Compound & Space group & Functional & Remark & Result \\
\hline
PbCu2O3 & Cmmm & GGA-PBEsol & doubtful: it relaxed to a cell whose proportions differ from the given one's by over 8% & unit cell volume (Z = 2) 161.9 Å³; volume per atom 13.49 Å³ \\
MoCrN2 & P63/mmc & MACE-MPA-0 (machine-learned potential) & - & unit cell volume (Z = 2) 74.58 Å³; volume per atom 9.323 Å³ \\
Sn3Ba & P63/mmc & PBE+D3(BJ) & - & unit cell volume (8 atoms) 254.3 Å³; volume per atom 31.79 Å³ \\
La5Te4Br2 & R-3m & vdW-DF3-opt2 & - & unit cell volume (hexagonal axes) 1106 Å³; number of atoms in the cell 33 \\
Li2CdSiS4 & I-4 & r²SCAN & - & unit cell volume (16 atoms) 333.5 Å³ \\
D022 Al3Hf & I4/mmm & r²SCAN & - & unit cell volume 136.2 Å³; number of atoms in the cell 8 \\
Fe2MgF6 & Pnnm & r²SCAN+U & - & unit cell volume 222.5 Å³; number of atoms in the cell 18; volume per atom 12.36 Å³ \\
Ta6NbVP8 & Cmm2 & r²SCAN & - & unit cell volume (32 atoms) 496.0 Å³ \\